Calculated properties

## Fe2AuAl in I4/mmm
r2SCAN results
unscreened Drude plasma energy: 5.71 eV
lowest bare plasma energy over all polarisations: 5.63 eV
lowest plasmon excitation energy: 16.08 eV
−ε′/ε″ (633 nm): 0.43
solar absorptivity of the opaque material: 38 %
fraction of daylight transmitted by a 10-nm-thick film: 29 %